First-principles data

Compound & Space group & Functional & Bulk modulus K [GPa] & observed \\
\hline
Fe2MnRh3 & P4/mmm & r2SCAN & 196 & - \\
B2CNdRh2 & I4/mmm & r2SCAN & 207 & - \\
Ni2Si & I4/mmm & r2SCAN & 186 & Ni2Si (orthorhombic Pbnm, Pnma): bulk modulus 147 GPa (x-ray diffraction) \\
Co3Ni5 & I-4m2 & PBEsol & 234 & - \\